Calculated properties

r2SCAN+rVV10 gives monoclinic I6PbPt in C2/m an energy above hull (E_hull) of 69 meV per atom, an E_coh per atom of 2.55 eV per atom, a mass density of 5.68 g/cc and a formation energy with SOC of -0.268 eV per atom.

r2SCAN+rVV10 predicts that amorphous Nb2O5-BaO-TeO2 (molar ratio 19:10.7:70.2) (remark: a learned potential made the glass; this method failed its lab check; its conductivities tend to be low) has a thermal conductivity at 100 K from Allen-Feldman theory of 0.297 W/m-K, a thermal conductivity at 150 K from Allen-Feldman theory of 0.390 W/m-K, a thermal conductivity at 200 K from Allen-Feldman theory of 0.455 W/m-K, a thermal conductivity at 250 K from Allen-Feldman theory of 0.503 W/m-K, a thermal conductivity at 400 K from Allen-Feldman theory of 0.581 W/m-K and a thermal conductivity at 500 K from Allen-Feldman theory of 0.607 W/m-K.